Calculated properties

PtNi (space group No. 59) (-2% uniaxial strain along [001]) was studied in DFT (PBEsol) (remark: doubtful), where its mean magnitude of the group velocity on the Fermi surface equals 2.564 10⁵ m/s.

InAs (space group P4/nmm) was studied in rVV10, where its mean magnitude of the group velocity on the Fermi surface equals 4.462 10⁵ m/s.

tetra-auricupride (AuCu) (-0.8% uniaxial strain along [110]) was studied in r2SCAN meta-GGA (remark: doubtful), where its mean magnitude of the group velocity on the Fermi surface equals 9.803 10⁵ m/s.

LuTl3 (space group No. 221) was studied in DFT (PBEsol), where its mean magnitude of the group velocity on the Fermi surface equals 7.600 10⁵ m/s.

W3Mo (space group No. 225) was studied in DFT-LDA, where its mean magnitude of the group velocity on the Fermi surface equals 5.371 10⁵ m/s, its direction-averaged ωp equals 7.781 eV and its product of resistivity and electron mean free path, averaged over directions equals 7.680 10⁻¹⁶ Ω m².

Within HSE06 hybrid DFT, BaSrPt (space group I4mm) (on the lattice of BaSrCu) (remark: doubtful) is found to have a mean magnitude of the group velocity on the Fermi surface of 3.238 10⁵ m/s.

Within HSE03, BaTeSe2 (space group P4mm) (-1% biaxial strain in the (001) plane) is found to have a mean magnitude of the group velocity on the Fermi surface of 4.397 10⁵ m/s.

Within r²SCAN+rVV10, PdCu (space group No. 59) is found to have a mean magnitude of the group velocity on the Fermi surface of 4.444 10⁵ m/s.